formula	space group	theory	result
rhombohedral niobium gallium carbide (Nb2GaC)	R3m, rhombohedral	r2SCAN	interband ε_2 at 0.5 eV 16; interband ε_2 at 0.75 eV 21; interband ε_2 at 1 eV 18; interband ε_2 at 1.25 eV 18; interband ε_2 at 1.5 eV 22; interband ε_2 at 2 eV 20
tetragonal CaScPd2	P4/mmm, tetragonal	r2SCAN	interband ε_2 at 3 eV 5.1; interband ε_2 at 5 eV 9.4
Y2Cu4AlSi3	P-4m2	r2SCAN	interband ε_2 at 3 eV 14; interband ε_2 at 5 eV 9.2
Sr2NiAsO6	Fm-3m	r2SCAN+U	interband ε_2 at 0.5 eV 3.8; interband ε_2 at 0.75 eV 14; interband ε_2 at 1 eV 4.7; interband ε_2 at 1.25 eV 0.93; interband ε_2 at 1.5 eV 0.25; interband ε_2 at 2 eV 0.26
CrFe3	Cmmm	r2SCAN	interband ε_2 at 0.5 eV 60; interband ε_2 at 0.75 eV 55; interband ε_2 at 1 eV 48; interband ε_2 at 1.25 eV 36; interband ε_2 at 1.5 eV 31; interband ε_2 at 2 eV 27
monoclinic Ba2MgIn2Bi4	C2/m, monoclinic	r2SCAN+rVV10	interband ε_2 at 3 eV 17; interband ε_2 at 5 eV 6.1
cubic CaPdAuBi	F-43m, cubic	r2SCAN	interband ε_2 at 3 eV 10; interband ε_2 at 5 eV 7.9
orthorhombic Nb3B3C	Cmcm, orthorhombic	r2SCAN	interband ε_2 at 0.5 eV 56; interband ε_2 at 0.75 eV 50; interband ε_2 at 1 eV 37; interband ε_2 at 1.25 eV 31; interband ε_2 at 1.5 eV 31; interband ε_2 at 2 eV 26
hexagonal ScTi3Ga3	P63/m, hexagonal	r2SCAN	interband ε_2 at 0.5 eV 56; interband ε_2 at 0.75 eV 43; interband ε_2 at 1 eV 36; interband ε_2 at 1.25 eV 30; interband ε_2 at 1.5 eV 28; interband ε_2 at 2 eV 23
orthorhombic Ni2CuGa	Pmmn, orthorhombic	r2SCAN	interband ε_2 at 0.5 eV 32; interband ε_2 at 0.75 eV 21; interband ε_2 at 1 eV 23; interband ε_2 at 1.25 eV 22; interband ε_2 at 1.5 eV 19; interband ε_2 at 2 eV 14
tetragonal Y2Ti2Si2C	I4/mmm, tetragonal	r2SCAN	interband ε_2 at 0.5 eV 24; interband ε_2 at 0.75 eV 20; interband ε_2 at 1 eV 18; interband ε_2 at 1.25 eV 22; interband ε_2 at 1.5 eV 21; interband ε_2 at 2 eV 20
orthorhombic Fe5B6	Cmmm, orthorhombic	r2SCAN	interband ε_2 at 0.5 eV 60; interband ε_2 at 0.75 eV 40; interband ε_2 at 1 eV 28; interband ε_2 at 1.25 eV 22; interband ε_2 at 1.5 eV 19; interband ε_2 at 2 eV 17
tetragonal HfV2Al4	I4/mmm, tetragonal	r2SCAN	interband ε_2 at 3 eV 12; interband ε_2 at 5 eV 14
orthorhombic Pd6Zn5Al	Immm, orthorhombic	r2SCAN	interband ε_2 at 3 eV 8.2; interband ε_2 at 5 eV 6.8
triclinic Ir2Cu2Zn3	P-1, triclinic	r2SCAN	interband ε_2 at 3 eV 14; interband ε_2 at 5 eV 8.0
Zr3CBi	Cmmm	r2SCAN	interband ε_2 at 3 eV 12; interband ε_2 at 5 eV 11